Calculated properties

hybrid DFT (HSE06) run on tetragonal CdAgCu in I4mm, no. 107 finished: volume of the unit cell = 100.4 Å³, number of formula units Z = 2
r²SCAN+rVV10 run on C16H12ClNO2S in Cc finished: unit cell volume = 1373 Å³, number of formula units Z = 4, volume per atom = 10.40 Å³